Calculated properties

According to MACE-MPA-0 (machine-learned potential), monoclinic Sn3Cd3Ni2Ag2 in Pm has a conventional cell volume (10 atoms) of 205.8 Å³.
At the DFT-r2SCAN level, cubic CuNa3I4 in P-43m shows a conventional cell volume (Z = 1) of 315.0 Å³ and a volume per atom of 39.37 Å³.
According to r2SCAN+rVV10, orthorhombic SnS in Cmc2_1 has a conventional cell volume (8 atoms) of 197.6 Å³ and a volume per atom of 24.70 Å³.
According to DFT-PBEsol, SnGe7 in P3m1 has a conventional cell volume (8 atoms) of 193.6 Å³ and a volume per atom of 24.20 Å³.